Computed values

crystal & space group & system & theory & remark & result \\
\hline
Li3Fe5Cr10O24 & Cm & - & r2SCAN+U & - & modulus of rigidity (G) 77 GPa; modulus of elasticity in tension 202 GPa \\
C14H24Cl2N4O10 & P-1 & - & r2SCAN+rVV10 & - & bulk modulus B$_0$ 20 GPa \\
V$_5$W$_5$Si$_6$ (vanadium tungsten silicide) & Cm, No. 8 & - & r2SCAN & - & modulus of rigidity (G) 140 GPa; modulus of elasticity in tension 352 GPa; Poisson's coefficient ν 0.26; ρ$_{calc}$ 10.2 g/cm³; modulus of hydrostatic compression 245 GPa; universal anisotropy factor A$_U$ 0.07 \\
Mg1 Mn2 O8 P2 & C2, No. 5 & - & r2SCAN+U & - & minimum phosphorus–oxygen bond distance d$_{min}$ 1.53 Å; minimum manganese–oxygen bond distance d$_{min}$ 2.02 Å; minimum magnesium–oxygen bond distance d$_{min}$ 2.10 Å \\
Mg-Fe-Rh compound MgFe$_4$Rh$_5$ & P4/mmm, No. 123 & - & r2SCAN & - & colour parameter L* 81; CIE 1976 a* coordinate 0.00; color parameter b* -1; C* value in CIELAB color space 1 \\
Y2MgRh4P3 & P-4m2 & - & r2SCAN & - & average Bader volume of Y 14.4 Å3; average Bader volume of Mg 5.4 Å3; average Bader volume of Rh 19.3 Å3; average Bader volume of P 17.5 Å3 \\
Ca4Au4BiSb3 & P-43m & on the lattice of Sr4Au4BiSb3 & PBEsol & - & average DOS within approximately ±0.4 eV of the Fermi level 0.131 states/eV per atom \\
As1 B4 P2 Sb1 & P3m1, No. 156 & - & PET-OMat-S (machine-learned potential) & - & elastic stiffness constant C$_{44}$ 98.89 GPa; Poisson's ratio (Hill) 0.162; calculated Vickers hardness (empirical relation) 17.18 GPa; longitudinal sound velocity v$_l$ (polycrystalline) 7.920 km/s; polycrystalline transverse sound velocity 5.032 km/s; elastic-constant Debye temperature T$_D$ 684.4 K \\
half-Heusler YNiBi & - & - & r2SCAN & - & calculated direct band gap 0.89 eV; calculated band gap with SOC 0.22 eV \\
ZnSiO$_3$(100)/ZrS$_3$(001) interface & - & - & r2SCAN+rVV10 & - & shortest interatomic distance across the interface 2.48 Å \\
GdFe6Ga6 & Immm & - & r2SCAN & - & n(Gd 5d) per atom summed over filled states 2.6; DOS-weighted average of E − E$_F$ over occupied Gd 5d states -2.81 eV; n(Gd 4f) per atom summed over filled states 7.0; DOS-weighted average of E − E$_F$ over occupied Gd 4f states -4.87 eV; n(Fe 3d) per atom summed over filled states 6.7; DOS-weighted average of E − E$_F$ over occupied Fe 3d states -2.48 eV \\
interface of In$_{0.125}$Al$_{0.5625}$Ga$_{0.3125}$N with GaN grown on In$_{0.1875}$Ga$_{0.8125}$N(0001) & - & - & HSE06 with spin–orbit coupling & this method failed a lab check: barrier for holes & valence band offset (In$_{0.125}$Al$_{0.5625}$Ga$_{0.3125}$N relative to GaN) -0.271 eV \\
Li10 O10 Pb1 Si2 & C2/m, No. 12 & - & r2SCAN & - & mean Li on-site force constant 83 N/m; mean Pb on-site force constant 180 N/m; mean Si on-site force constant 736 N/m; mean O on-site force constant 247 N/m \\
Ba-Zn-Al compound Ba$_3$Zn$_2$Al$_4$ & C2/m, No. 12 & - & r2SCAN & - & modulus of rigidity (G) 21.3 GPa; modulus of elasticity in tension 53.4 GPa; Poisson's coefficient ν 0.25; ρ$_{calc}$ 4.12 g/cm³; modulus of hydrostatic compression 35.7 GPa; universal anisotropy factor A$_U$ 0.88 \\
C3 Cs1 N3 Se3 & C2/c, No. 15 & - & r2SCAN+rVV10 & - & electron effective mass m* 0.67 m₀ \\
Ba7 In2 N2 Sb1 & Cmmm, No. 65 & - & r2SCAN+rVV10 & - & n(Sb 5s) per atom summed over filled states 1.8; DOS-weighted average of E − E$_F$ over occupied Sb 5s states -8.71 eV; n(Sb 5p) per atom summed over filled states 4.8; DOS-weighted average of E − E$_F$ over occupied Sb 5p states -1.96 eV; n(N 2p) per atom summed over filled states 4.8; DOS-weighted average of E − E$_F$ over occupied N 2p states -1.50 eV \\
Sc-Pd-Ag compound ScPd$_2$Ag & P4/mmm, No. 123 & - & PBEsol & - & bulk modulus B$_0$ 151 GPa \\
Sc-Zr-Pd compound Sc$_2$ZrPd$_3$ & Cmmm, No. 65 & - & r2SCAN & - & minimum scandium–palladium bond distance d$_{min}$ 2.86 Å; minimum zirconium–palladium bond distance d$_{min}$ 2.86 Å \\
Ba2Ge2Te5 & Pna21 & (100) surface & r2SCAN+rVV10 & - & surface energy 0.48 J/m2 \\
Si$_2$N$_2$O(110)/Ta$_3$N$_5$(001) heterojunction & - & - & r2SCAN+rVV10 with HSE06 band edges & - & valence band offset (Si$_2$N$_2$O relative to Ta$_3$N$_5$) -0.927 eV; conduction band offset (Si$_2$N$_2$O relative to Ta$_3$N$_5$) 3.49 eV \\
NaDy(SO$_4$)$_2$·H$_2$O & P3$_1$21, No. 152 & - & r2SCAN & - & m$_e$* (DOS) 0.55 m₀; effective density of states in the conduction band at 300 K 1e+19 per cm³; energy of the next conduction band above the lowest one 0.51 eV; valence-band hole effective mass 9.8 m₀; hole DOS effective mass 19 m₀; effective density of states at the valence band edge at 300 K 2.1e+21 per cm³ \\
Sm on 3C-SiC(110) & - & - & r2SCAN with HSE06 band edges & this method failed its lab check; 4f levels left out & electron Schottky barrier 0.81 eV; hole Schottky barrier 1.41 eV \\
La-Sc-Zr compound LaSc$_2$Zr & Pmmm, No. 47 & - & r2SCAN & - & ε$_1$ at 633 nm -5.7; imaginary permittivity ε″ at 633 nm 18 \\
Rb2AuNpO6 & I4/mmm & - & r2SCAN & - & n(Rb 4p) per atom summed over filled states 6.0; Rb 4p-band center vs. VBM (occupied states) -9.44 eV; n(Au 5d) per atom summed over filled states 8.7; Au 5d-band center vs. VBM (occupied states) -4.08 eV; n(Np 6d) per atom summed over filled states 1.8; Np 6d-band center vs. VBM (occupied states) -3.89 eV \\